According to DFT (r2SCAN), hexagonal Ir1 Rh2 Sn3 Y3 [P-62m, No. 189] has a reflectance (450 nm) of 47 %, a reflectance (550 nm) of 47 %, a reflectance (633 nm) of 45 % and a reflectance (650 nm) of 44 %.
According to DFT (r2SCAN), Y4MgRh5 [P4/mmm] has a reflectance (450 nm) of 33 %, a reflectance (550 nm) of 50 %, a reflectance (633 nm) of 56 % and a reflectance (650 nm) of 57 %.
According to DFT (r2SCAN), tetragonal Ge1 P4 Si2 [P-42m, No. 111] has a reflectance (450 nm) of 38 %, a reflectance (550 nm) of 36 %, a reflectance (633 nm) of 36 % and a reflectance (650 nm) of 36 %.
According to DFT (r2SCAN), rhombohedral Cu1 In4 S8 Sb1 [R3m, No. 160] has a reflectance (450 nm) of 30 %, a reflectance (550 nm) of 32 %, a reflectance (633 nm) of 31 % and a reflectance (650 nm) of 31 %.
According to DFT (r2SCAN), tetragonal Ir3 Mg2 Ni1 Si4 [P-4m2, No. 115] has a reflectance (450 nm) of 58 %, a reflectance (550 nm) of 59 %, a reflectance (633 nm) of 56 % and a reflectance (650 nm) of 57 %.
At the DFT (r2SCAN) level, tetragonal Mg1 Ni5 Sc4 [P4/mmm, No. 123] shows a reflectance (450 nm) of 38 %, a reflectance (550 nm) of 36 %, a reflectance (633 nm) of 47 % and a reflectance (650 nm) of 49 %.
According to DFT (r2SCAN), rhombohedral Au12 La2 Pd5 [R-3m, No. 166] has a reflectance (450 nm) of 53 %, a reflectance (550 nm) of 55 %, a reflectance (633 nm) of 55 % and a reflectance (650 nm) of 55 %.
At the DFT (r2SCAN) level, trigonal As1 P2 Y3 [P-3m1, No. 164] shows a reflectance (450 nm) of 35 %, a reflectance (550 nm) of 35 %, a reflectance (633 nm) of 36 % and a reflectance (650 nm) of 37 %.